Computed values

Formula & Space group & Functional & Cell volume V (Z = 1) [Å³] \\
\hline
BaAl2TiO6 & P4/mmm, tetragonal & rigid-ion Morse (force field) & 107.4 \\